Crystal, Space group, Method, Result
K3InNp2S6, C2/m, r2SCAN+rVV10, occupation n_3p per K atom 6.0; band center ε_3p − E_VBM of occupied K states -14.59 eV; occupation n_5s per In atom 0.9; band center ε_5s − E_VBM of occupied In states -6.95 eV; occupation n_5p per In atom 1.5; occupation n_6d per Np atom 1.9
YAg7Zn5, Imm2, r2SCAN, occupation n_4d per Y atom 2.3; centre of gravity of the occupied Y 4d states with respect to the Fermi energy -2.29 eV; occupation n_4d per Ag atom 9.8; centre of gravity of the occupied Ag 4d states with respect to the Fermi energy -5.13 eV; occupation n_3d per Zn atom 10; centre of gravity of the occupied Zn 3d states with respect to the Fermi energy -7.70 eV
RaAgTeF, P4/nmm, r2SCAN+rVV10, occupation n_4d per Ag atom 9.9; band center ε_4d − E_VBM of occupied Ag states -3.95 eV; occupation n_5s per Te atom 1.8; band center ε_5s − E_VBM of occupied Te states -10.85 eV; occupation n_5p per Te atom 5.1; band center ε_5p − E_VBM of occupied Te states -2.22 eV
Fe2Pt4Cu3, C2/m, r2SCAN, occupation n_3d per Fe atom 6.4; centre of gravity of the occupied Fe 3d states with respect to the Fermi energy -3.80 eV; occupation n_5d per Pt atom 9.1; centre of gravity of the occupied Pt 5d states with respect to the Fermi energy -3.63 eV; occupation n_3d per Cu atom 9.7; centre of gravity of the occupied Cu 3d states with respect to the Fermi energy -2.76 eV
LuCu4Al, Cmmm, r2SCAN, occupation n_3p per Al atom 2.8; centre of gravity of the occupied Al 3p states with respect to the Fermi energy -3.31 eV
MnSnO(PO4), P-1, r2SCAN+U, occupation n_3d per Mn atom 5.2; band center ε_3d − E_VBM of occupied Mn states -2.17 eV; occupation n_5s per Sn atom 1.0; band center ε_5s − E_VBM of occupied Sn states -6.39 eV; occupation n_5p per Sn atom 1.2; band center ε_5p − E_VBM of occupied Sn states -4.54 eV
SrInAlGe2, P3m1, r2SCAN, occupation n_4s per Ge atom 1.4; centre of gravity of the occupied Ge 4s states with respect to the Fermi energy -8.58 eV; occupation n_4p per Ge atom 3.4; centre of gravity of the occupied Ge 4p states with respect to the Fermi energy -2.72 eV
FePt3Cu, C2/c, r2SCAN, occupation n_3d per Fe atom 6.4; centre of gravity of the occupied Fe 3d states with respect to the Fermi energy -3.82 eV; occupation n_5d per Pt atom 9.1; centre of gravity of the occupied Pt 5d states with respect to the Fermi energy -3.47 eV; occupation n_3d per Cu atom 9.7; centre of gravity of the occupied Cu 3d states with respect to the Fermi energy -2.59 eV